DFT results

formula	space group	method	remark	result
terbium arsenide	Fm-3m	DFT-PBEsol	other calculations of this phase find no net moment	net magnetic moment 5.97 μB/formula unit
Fe<sub>2</sub>CoPt<sub>5</sub>Ni<sub>2</sub>	P4mm	DFT-PBE	another spin order may be lower	magnetic moment per formula unit 10.77 μB
Hf2Tl2N	P-3m1	r2SCAN+rVV10	-	net magnetic moment 0.00 μB per formula unit
Ta<sub>4</sub>Ni<sub>2</sub>C	Fd-3m	DFT-PBE	-	magnetic moment per formula unit 0.00 μB
Mn<sub>2</sub>FeZnC	P4/mmm	PBEsol+SOC	other calculations of this phase find no net moment	net moment 5.79 μB/formula unit
MnRu<sub>3</sub>Al<sub>2</sub>	P4/mmm	N12	not the ground state	net magnetic moment 2.16 μB per formula unit
Mn<sub>2</sub>GaAl	Pmmm	DFT-PBE	other calculations of this phase find no net moment	magnetic moment 4.84 μB per formula unit
Fe2PtPdNi2	P4/mmm	SCAN	another spin order may be lower	net moment m per formula unit 8.29 μ_B
K<sub>5</sub>In<sub>4</sub>I<sub>9</sub>	I4/mmm	r2SCAN+rVV10	-	magnetic moment per formula unit 0.00 μB
La<sub>2</sub>MnFeO<sub>6</sub>	R-3	DFT-PBE	not the ground state	net magnetic moment 1.0 μB/formula unit
zinc-blende vanadium mononitride	-	DFT (r2SCAN)	-	net moment 0.00 μB/formula unit
scandium oxyfluoride	Pmn2<sub>1</sub>	DFT (r2SCAN)	-	total spin moment per formula unit 0.00 μB